Calculated properties

According to r²SCAN, a random alloy of Zr2.25Nb0.75Zn3N (Fd-3m) has a mean nearest neighbour distances (Zr–N) of 2.25 Å and a mean nearest neighbour distances (Nb–N) of 2.19 Å.

According to r²SCAN, orthorhombic La3Ni2Rh2Ge4 (No. 71) has an absorption of a small sphere in water (400 to 700 nm) of 17 μm²/μm³ and an absorption of a small sphere in water (700 to 1350 nm) of 6.4 μm²/μm³.

At the r2SCAN+rVV10 level, trigonal Y3Bi2Sb (No. 164) shows an absorption of a small sphere in water (400 to 700 nm) of 12 μm²/μm³ and an absorption of a small sphere in water (700 to 1350 nm) of 4.2 μm²/μm³.

At the r²SCAN level, triclinic BaZnSi3O8 (No. 2) shows a mean electron effective mass of 0.48 electron masses.

At the PET-MAD-S 1.6 (machine-learned potential) level, orthorhombic Zn3SeTe2 (No. 25) shows a lowest optical phonon at the zone centre (negative if imaginary) of 40.95 cm⁻¹, a mean lattice thermal conductivity at 300 K of 11.98 W/(m K) and a mean lattice thermal conductivity at 300 K with a single isotope of each element of 12.42 W/(m K).

At the r2SCAN+rVV10 level, monoclinic C11H11NO2 (No. 4) shows a nearest neighbours (H–N) of 1.02 Å, a nearest neighbours (C–H) of 1.08 Å, a nearest neighbours (C–O) of 1.21 Å and a nearest neighbours (C–C) of 1.39 Å.

At the r2SCAN+rVV10 with HSE06 band edges level, a film of hexagonal Mo2GaC(0001) on cubic SiGe(110) (remark: this method failed a lab check: a barrier's change between two metals on one substrate) shows an electron barrier of 0.580 eV and a hole barrier of 0.428 eV.

According to r²SCAN, monoclinic Sr2Ag2Ge (No. 12) has a field gradient Vzz (Ge) of 5.51 ×10²¹ V/m², a field gradient's asymmetry (Ge) of 0.99, a quadrupole coupling size (Ge) of 26.1 MHz and a highest NQR line (Ge) of 3.99 MHz.